Computed values

r2SCAN+rVV10 with HSE06 band edges predicts that a PtS$_2$/MoSSe heterobilayer has an electron barrier from the lower sheet into the upper of -0.557 eV.
r2SCAN predicts that TaCrAlC (#186) has a formation energy of -0.31 eV per atom.
r2SCAN with HSE06's shift gives a-Zn$_{0.51}$W$_{0.2}$Si$_{0.19}$Sn$_{0.1}$O$_{1.69}$ (remark: a learned potential made the glass) a theoretical Tauc gap of 3.92 eV and a refractive index at 633 nm of 1.864.
r2SCAN gives a Ni$_{19}$Ge$_{12}$(001) slab (#5) (3 Ni termination above Ni$_2$Ge$_3$, 3 Ni, Ni$_2$Ge$_3$, 3 Ni and Ni$_2$Ge$_3$) a work function of 4.36 eV.
r2SCAN with HSE06 band edges gives lithium replacing strontium (Li$_{\mathrm{Sr}}$) in Sr-hardystonite (strontium zinc silicate) (defect formation energy minimized over growth conditions) (remark: further charges may be stable) a formation energy with Fermi level at valence band top (charge 0) of 2.31 eV and a formation energy with Fermi level at valence band top (charge -1) of 3.54 eV.
PBEsol predicts that Ag2CuSn (Imm2) has a bulk modulus of 107 GPa.
r2SCAN predicts that Hf$_3$TiO$_8$ (#2) has a rms displacement along one axis at 298 K (Hf) of 0.054 Å, a rms displacement along one axis at 298 K (Ti) of 0.065 Å and a rms displacement along one axis at 298 K (O) of 0.073 Å.
r2SCAN gives KY(SeO3)2 (Pnma) an electron effective mass of 5.00 electron masses.
r2SCAN predicts that Pd$_9$Ga$_2$Bi (#123) has a bulk modulus of 164 GPa.
r2SCAN gives Y$_3$Co$_{13}$B$_2$ (#191) a site moments (B) of -0.07 μB.
r2SCAN+rVV10 gives Ag2Al2TeSe3 (C2) a highest mode slope of 7.2 cm-1/GPa, a highest mode Gruneisen parameter of 1.15, a least Gruneisen parameter of modes from 50 cm-1 of 0.0 and a bulk modulus of 58 GPa.
rMS-RPBEl predicts that ScTi$_2$N$_3$ (#164) has a theoretical band gap of 0.00 eV.
r2SCAN+U predicts that rubidium manganate (#62) has a rms displacement along one axis at 298 K (Rb) of 0.140 Å, a rms displacement along one axis at 298 K (Mn) of 0.112 Å and a rms displacement along one axis at 298 K (O) of 0.160 Å.
r2SCAN gives BaBiGaO$_4$ (#11) a nearest neighbours (Ga–O) of 1.82 Å, a nearest neighbours (Bi–O) of 2.11 Å and a nearest neighbours (Ba–O) of 2.55 Å.
OFR2 gives Nb$_2$Ga$_3$ (#63) (remark: doubtful: it includes the strain energy of another functional's geometry) a formation energy of -0.16 eV per atom.
MACE-MPA-0 (machine-learned potential) gives Mg$_4$SiGeO$_8$ (#216) a lowest optical phonon at the zone centre (negative if imaginary) of 190.8 cm⁻¹.
r2SCAN gives AgZn$_2$GaO$_4$ (#121) (remark: without LO-TO splitting) a highest zone-center phonon of 652 cm⁻¹.
PBEsol gives TiSi$_4$C$_5$ (#160) a theoretical band gap of 1.07 eV.
PBE+D3 gives rock-salt NaCl (Fm-3m) an isotropic shear modulus of 16.7 GPa, an isotropic Young's modulus of 41.7 GPa, an isotropic Poisson's ratio of 0.250, an elastic constant C11 of 61.6 GPa, an elastic constant C12 of 11.0 GPa and an elastic constant C13 of 11.0 GPa. Measurements on it find a shear modulus of 15.3 GPa (halite), a Young's modulus of 40 GPa (rock salt), a Poisson's ratio of 0.248 (treated as isotropic solid), a C11 of 49.4 GPa (single crystal, 298 K, adiabatic) and a C12 of 12.88 GPa (NaCl type, single crystal, 300 K).
r2SCAN gives FeRh$_3$Ir$_{12}$ (#123) an electrons per atom (filled shells, Fe 3d) of 6.5, a band centre from the Fermi level (filled shells, Fe 3d) of -3.54 eV, an electrons per atom (filled shells, Rh 4d) of 8.1, a band centre from the Fermi level (filled shells, Rh 4d) of -3.60 eV, an electrons per atom (filled shells, Ir 5d) of 7.8 and a band centre from the Fermi level (filled shells, Ir 5d) of -3.76 eV.
r2SCAN+rVV10 gives Nb$_2$Se$_8$Br (#97) a theoretical band gap of 0.00 eV.
r2SCAN+rVV10 predicts that a Ta$_2$Fe$_2$SnTe(201) slab (#115) (spin polarization neglected) (remark: may be polar) has a surface energy of 2.51 J/m².
r2SCAN+rVV10 predicts that BiSbTe$_2$ (#156) has an absorption of a small sphere in water (400 to 700 nm) of 7.5 μm²/μm³ and an absorption of a small sphere in water (700 to 1350 nm) of 1.4 μm²/μm³.
r2SCAN+rVV10 predicts that the (010) surface of Cd2ZnTe2Se (Cmc21) has a surface energy of 0.38 J/m².
PBEsol gives a neutral palladium vacancy (V$_{\mathrm{Pd}}$) in CsRbPdS$_2$ (#44) (35-atom host supercell) a net spin moment of the cell of 2 μB and a largest spin moment on one atom of 0.299 μB.
r2SCAN predicts that BaB$_3$C$_{12}$N$_3$H (#174) has a density of 2.98 g/cm³, an energy above competing phases of 1 meV/atom, a cohesive energy of 6.92 eV/atom and a states at Fermi level of 0.10 per eV per atom.
r2SCAN+rVV10 gives sodium monouranate (#10) a theoretical band gap of 2.08 eV.
r2SCAN predicts that Mn$_2$FeSe$_4$ (#12) has a magnetic moment of 0.57 μB per atom.
r2SCAN gives YHf$_2$Zn$_9$ (#166) (remark: metallic, and in good metals electrons carry most of the heat) a bulk over shear modulus of 1.75, a longitudinal sound speed of 4.63 km/s, a transverse sound speed of 2.63 km/s, a mean sound speed of 2.93 km/s, a Debye temperature of 344 K and a minimum lattice thermal conductivity of 0.86 W/(m K).
HSE06 predicts that Nb$_5$V (#12) has a lowest optical phonon at the zone centre (negative if imaginary) of 127.4 cm⁻¹.
r2SCAN+rVV10 gives amorphous P5Se51S44 (remark: a learned potential made the glass) a mean Born charge (P) of 1.95 e, a mean Born charge (S) of -0.31 e and a mean Born charge (Se) of 0.10 e.
r2SCAN+rVV10 predicts that Cu(HSeO3)2 (P21/c) (at 300 K) has a lattice thermal conductivity within one 100 nm grain (a) of 1.6 W/(m K) and a lattice thermal conductivity within one 100 nm grain (c) of 0.90 W/(m K).